r2SCAN meta-GGA run on spinel CoFe2S4 (space group Fd-3m) finished: volume of the unit cell (Z = 8) = 943.6 Å³
PBE+U run on Gd2Sm7Co6 (space group R-3) finished: unit cell volume (hexagonal axes, 45 atoms) = 1050 Å³, volume per atom = 23.33 Å³
rigid-ion Morse (force field) run on BaFe2SnO6 (space group P4/mmm) finished: cell volume = 117.6 Å³, number of atoms in the cell = 10
r2SCAN meta-GGA run on Na2ScInSe4 (space group R-3m) finished: volume of the conventional unit cell (hexagonal axes, 24 atoms) = 564.0 Å³
DFT (PBEsol) run on AlB4P5 (space group R3m) finished: cell volume (hexagonal axes) = 390.2 Å³, number of atoms in the cell = 30
r2SCAN meta-GGA run on half-Heusler MgAgSb finished: volume of the conventional unit cell (Z = 4) = 295.2 Å³
HSE06+D3 run on TlAg2GaTe4 (space group I-4) finished: unit cell volume = 498.9 Å³, number of atoms in the cell = 16
r2SCAN meta-GGA run on PtPSCl (space group Pc) finished: conventional cell volume = 187.6 Å³, number of formula units Z = 2
Stillinger-Weber (force field) run on Hg2Zn5Cd3S2Te8 (space group P1) finished: volume of the conventional unit cell (20 atoms) = 580.0 Å³
r2SCAN+rVV10 run on Cs2K2Pt2B (space group I4/mmm) finished: volume of the conventional unit cell = 626.5 Å³, number of atoms in the cell = 14, volume per atom = 44.75 Å³
r2SCAN meta-GGA run on Cu5GaP (space group P4/mmm) finished: volume of the unit cell = 89.11 Å³, number of formula units Z = 1, volume per atom = 12.73 Å³
DFT (PBEsol) run on GeSn4C (space group Imm2) finished: unit cell volume (Z = 2) = 308.1 Å³